Simulation summary

* AlMn₃Ti₄ in P4/mmm: r2SCAN unit cell volume 113.9 Å³, number of atoms in the cell 8, volume per atom 14.24 Å³